DFT results

Within PBEsol, LaNi<sub>3</sub>Au<sub>2</sub> intermetallic (P6/mmm, hexagonal) is found to have a cell volume V of 98.88 Å³ and a number of formula units Z of 1. Within r2SCAN, NbNiB (niobium nickel boride) (Pnma, orthorhombic) is found to have a cell volume V of 131.3 Å³ and a number of atoms in the cell of 12. BeZn2Se2Te (P3m1) was studied in PBEsol, where its cell volume (6 atoms) equals 133.3 Å³ and its volume per atom equals 22.21 Å³. Within SCAN+rVV10, BiAs<sub>2</sub>Te<sub>3</sub> (P-3m1, trigonal) is found to have a volume of the conventional unit cell (12 atoms) of 337.9 Å³. Within HSE06, ZrPdGa (P-6m2) is found to have a unit cell volume of 51.72 Å³ and a number of formula units Z of 1. Within PET-OMAD-S (machine-learned potential), VRu<sub>2</sub>Zn intermetallic (Immm, orthorhombic) is found to have a unit-cell volume (Z = 2) of 104.2 Å³. Within PBEsol, Mo<sub>3</sub>Pd<sub>5</sub> intermetallic (Pmm2, orthorhombic) is found to have a unit cell volume (8 atoms) of 118.2 Å³. K<sub>4</sub>LiInSn<sub>3</sub> intermetallic (Cc, monoclinic) was studied in r2SCAN, where its unit cell volume (Z = 4) equals 1331 Å³. Al<sub>2</sub>AgNa<sub>3</sub>B<sub>2</sub>S<sub>8</sub> (C2, monoclinic) was studied in MACE-MPA-0 (machine-learned potential), where its cell volume V (Z = 2) equals 625.8 Å³. CuZnF<sub>4</sub> (copper zinc fluoride) (Cmmm, orthorhombic) was studied in r2SCAN, where its conventional cell volume equals 135.6 Å³, its number of formula units Z equals 2 and its volume per atom equals 11.30 Å³. CaSc<sub>7</sub>V<sub>7</sub>O<sub>32</sub>S (I222, orthorhombic) was studied in HSE06, where its cell volume equals 1130 Å³ and its number of atoms in the cell equals 96. Heusler GaNi<sub>2</sub>Zr (Fm-3m, cubic) was studied in PBEsol, where its volume of the conventional unit cell (Z = 4) equals 219.6 Å³.